Simulation summary

Calculations on the rhombohedral RbNdO2(0001)/hexagonal MoS2(0001) interface with r2SCAN+rVV10 yield a work of separation of 0.300 J/m², a shortest distance across of 3.37 Å and an interface dipole of -2.70 eV.